Calculated properties

With MACE-MPA-0 (machine-learned potential), we obtain for CaGa5 in No. 216 a conventional cell volume (Z = 4) of 488.0 Å³.

Calculations on Nb2GaSi3 in C2 with DFT (r2SCAN) yield a volume of the conventional unit cell of 180.0 Å³, a number of formula units Z of 2 and a volume per atom of 15.00 Å³.

With DFT (r2SCAN), we obtain for Fe3Ge in No. 221 a volume of the unit cell of 49.16 Å³, a number of atoms in the cell of 4 and a volume per atom of 12.29 Å³.

Calculations on Rb2N3I in P4/mbm with DFT (r2SCAN) yield a unit cell volume (Z = 2) of 318.9 Å³.

Calculations on Rh6InAl4Sn in No. 47 with DFT (r2SCAN) yield a unit cell volume (12 atoms) of 172.2 Å³.

With DFT (r2SCAN), we obtain for Sr2Ir3AuGe4 in No. 115 a unit cell volume of 194.2 Å³ and a number of formula units Z of 1.

Calculations on Ag5CuV2O8 in No. 1 with DFT (r2SCAN) yield a conventional cell volume of 221.8 Å³ and a number of formula units Z of 1.

With SevenNet-0 (machine-learned potential), we obtain for SnSi2 in No. 141 a unit cell volume (Z = 4) of 297.4 Å³ and a volume per atom of 24.78 Å³.

Calculations on BaCo2B2 in No. 139 with vdW-DF-cx yield a volume of the conventional unit cell (Z = 2) of 145.9 Å³.

Calculations on Zn2AlO2N in Cmc21 with DFT (r2SCAN) yield a conventional cell volume (Z = 4) of 270.5 Å³ and a volume per atom of 11.27 Å³.

Calculations on Mg3Zn3Se5Te in No. 156 with DFT (r2SCAN) yield a unit-cell volume of 305.8 Å³ and a number of formula units Z of 1.

Calculations on Li2CoMnO4 in No. 1 with r2SCAN+U yield a cell volume (Z = 2) of 138.1 Å³.

Calculations on Pb5C3 in No. 25 with DFT (PBE) yield a unit cell volume of 190.5 Å³ and a number of atoms in the cell of 8.

With r2SCAN+U, we obtain for Tl2NiGeO5 in No. 1 a cell volume (Z = 8) of 1030 Å³.

Calculations on PtTe in No. 186 with PET-OMat-S (machine-learned potential) yield a unit-cell volume of 109.6 Å³, a number of atoms in the cell of 4 and a volume per atom of 27.40 Å³.

With r2SCAN+U, we obtain for Mn3PdF8 in P2 a cell volume (Z = 1) of 157.8 Å³ and a volume per atom of 13.15 Å³.

Calculations on Zr2TiRh in P4/mmm with AM05 yield a cell volume V (4 atoms) of 72.82 Å³ and a volume per atom of 18.21 Å³.

With r2SCAN+U, we obtain for WO3 in No. 157 a volume of the conventional unit cell of 181.6 Å³ and a number of atoms in the cell of 12.

Calculations on ordered W0.5Mo0.5Se2 in No. 187 with rev-vdW-DF2 yield a unit cell volume (6 atoms) of 123.5 Å³ and a volume per atom of 20.58 Å³.

Calculations on Ge6H16O4P2 in No. 2 with SevenNet-l3i5+D3(BJ) (machine-learned potential) yield a unit cell volume of 345.8 Å³, a number of atoms in the cell of 28 and a volume per atom of 12.35 Å³.

Calculations on Zr2CSb in No. 194 with MS1 yield a unit cell volume of 142.8 Å³, a number of formula units Z of 2 and a volume per atom of 17.85 Å³.

With r2SCAN+D3, we obtain for CeNiC2 in Amm2 a cell volume (Z = 2) of 104.0 Å³.

Calculations on β-Sn3N4 in P63/m with DFT (PBEsol) yield a volume of the conventional unit cell (14 atoms) of 232.1 Å³.

With DFT (r2SCAN), we obtain for Ga4AsBi3 in No. 160 a cell volume (hexagonal axes) of 711.6 Å³ and a number of atoms in the cell of 24.

With DFT (PBE), we obtain for SnS2 in No. 43 a unit cell volume of 734.6 Å³, a number of formula units Z of 8 and a volume per atom of 30.61 Å³.

With DFT (r2SCAN), we obtain for Pt2Si in No. 71 a unit cell volume (Z = 2) of 86.49 Å³.

Calculations on WSi2 in Cmcm with DFT (r2SCAN) yield a unit cell volume (Z = 4) of 163.9 Å³.

With r2SCAN+rVV10, we obtain for Nb3Se4S2 in No. 12 a unit cell volume (Z = 2) of 384.1 Å³.

Calculations on NdZnSbO in No. 129 with DFT (r2SCAN) yield a unit-cell volume of 166.5 Å³ and a number of formula units Z of 2.

With DFT (r2SCAN), we obtain for RbAlF4 in P4/mmm a volume of the unit cell (Z = 1) of 83.88 Å³.

With N12, we obtain for Ta5W4Co in No. 123 a unit cell volume (10 atoms) of 160.6 Å³.

Calculations on YGaAl2 in P4/mmm with MACE-MPA-0 (machine-learned potential) yield a unit cell volume of 77.41 Å³ and a number of atoms in the cell of 4.